First-principles data

- La4CoCu in P21/m, No. 11: r2SCAN shear modulus 13.0 GPa, Young's modulus 34.5 GPa, Poisson ratio 0.33, density 6.55 g/cm³, hydrostatic bulk modulus 31.4 GPa, universal anisotropy index 0.51
- TiVMoCu in F-43m, No. 216: MACE-MPA-0 (machine-learned potential) shear modulus (Hill average) 50.64 GPa, Young's modulus (Hill average) 137.1 GPa, elastic constant C11 198.4 GPa, elastic constant C12 135.4 GPa, elastic constant C44 69.60 GPa, Poisson's ratio (Hill average) 0.354
- BeAg2TiSe4 in I-4, at 1 GPa: PBEsol theoretical band gap 0.95 eV
- Ca3Ga4 in Immm, No. 71: r2SCAN (remark: metallic, and in good metals electrons carry most of the heat) bulk over shear modulus 1.85, longitudinal sound speed 4.20 km/s, transverse sound speed 2.35 km/s, mean sound speed 2.62 km/s, Debye temperature 268 K, minimum lattice thermal conductivity 0.58 W/(m K)
- MgPb3S2Se2 in R-3m, No. 166, (10-10) face, 4.7 Å film: HSE06 surface electron affinity 2.97 eV
- YRuO4 in P21/c, No. 14, (1 0 -1) face, terminated by 2 O, with O beneath, from the bulk band edges: HSE06 surface ionization energy 7.79 eV
- NiMoO4 in P21/c: r2SCAN+U shear modulus 45.0 GPa, Young's modulus 116 GPa, Poisson ratio 0.29, density 4.76 g/cm³, hydrostatic bulk modulus 88.2 GPa, universal anisotropy index 0.29
- Au2GaAl3 in P-4m2, No. 115: r2SCAN unscreened plasma energy of free electrons 7.65 eV, least unscreened plasma energy over polarisations 7.42 eV, lowest plasmon 15.26 eV, plasmonic quality −ε1/ε2 at 633 nm 0.95, sunlight absorbed by an opaque piece 30 %, daylight through a 10 nm film 56 %
- Cu4Ge in I4/m, No. 87: r2SCAN mean energy of a set of vacancies 0.66 eV
- BaNbAs2 in P63/mmc, No. 194: SevenNet-l3i5 (machine-learned potential) shear modulus (Hill average) 24.52 GPa, Young's modulus (Hill average) 65.09 GPa, elastic constant C11 77.24 GPa, elastic constant C12 43.52 GPa, elastic constant C13 59.79 GPa, elastic constant C33 106.8 GPa
- Na2Hf2ZrS6 in C2/m, No. 12: r2SCAN states at Fermi level with spin-orbit coupling 0.34 per eV per atom, cohesive energy with spin-orbit coupling 5.16 eV/atom
- SrGeO3 in P-1, No. 2: an estimate of Ce³⁺'s light (r2SCAN+U ΔSCF and a learned potential's force constants) estimated Stokes shift of Ce³⁺ 0.40 eV, estimated width of each of Ce³⁺'s two emission bands at 300 K 258 meV